Simulation summary

La$_{3}$AlO$_{6}$ (space group Cmc2$_{1}$, #36) was studied in r2SCAN, where its static dielectric constant equals 17.3.